With r2SCAN, we obtain for the (151) surface of Li5MgNi2ScIrO10 (C2) a surface energy of 1.05 J/m2.

With r2SCAN, we obtain for the (11$\bar{2}$0) surface plane of trigonal C$_{16}$Si$_{15}$Ti (P3m1, trigonal) a surface energy of 2.67 J/m2.

With r2SCAN, we obtain for the (10-14) surface of calcite-type AlBO3 (R-3c) a surface energy of 1.06 J/m2.

Calculations on the (114) surface plane of scheelite-type CaMoO$_4$ (I4$_1$/a, tetragonal) with r2SCAN yield a surface energy of 0.65 J/m2.